RbZn$_2$NpCl$_8$ (space group R$\bar{3}$); r²SCAN+U; mean Bader effective charge Q$_B$ of Rb 0.91 e; mean Bader effective charge Q$_B$ of Zn 1.18 e; mean Bader effective charge Q$_B$ of Np 2.15 e; mean Bader effective charge Q$_B$ of Cl -0.68 e
AgSnAsTe$_3$ (space group P2$_1$/m); r²SCAN+rVV10 shifted to the HSE06 gap; static index of refraction (electronic only) 5.35; high-frequency relative permittivity 28.7; refractive index at 589 nm 4.26; long-wavelength refractive-index anisotropy 1.636; 589 nm birefringence 0.857; E$_{onset}$ (direct absorption, α = 1/μm) 1.01 eV
Tl$_4$HgCl$_6$ (space group P4/mnc); r²SCAN+rVV10; 6s orbital population per Tl atom (occupied states) 1.9; occupied Tl 6s band centre relative to the VBM -3.18 eV; 6p orbital population per Tl atom (occupied states) 0.8; 5d orbital population per Hg atom (occupied states) 9.9; occupied Hg 5d band centre relative to the VBM -6.02 eV; 3p orbital population per Cl atom (occupied states) 5.5
ScPdGa (space group P$\bar{6}$m2), (11$\bar{2}$0)-oriented surface, 8.7 Å film; hybrid DFT (HSE06); electronic DOS in a window of about ±0.2 eV centered on the Fermi energy 0.483 states/eV per atom
S$_{50}$Ge$_{36}$Se$_{14}$ glass; r²SCAN+rVV10 (remark: a learned potential made the glass); high-frequency relative permittivity (ε$_∞$) 5.35; static permittivity ε$_s$ 8.04
ScPt5In2 (space group I4/mmm); DFT (PBEsol); electronic DOS in a window of about ±0.2 eV centered on the Fermi energy 0.302 states/eV per atom
cubic ZrO$_2$ (111)/SiB$_3$ (110) junction; r²SCAN+rVV10 with HSE06 band edges; valence band discontinuity ΔE$_v$ (positive if higher in ZrO$_2$) -3.65 eV; conduction band discontinuity ΔE$_c$ (positive if higher in ZrO$_2$) -0.845 eV
VCoAs (space group Pnma); PBEsol+U; static dielectric constant 62.7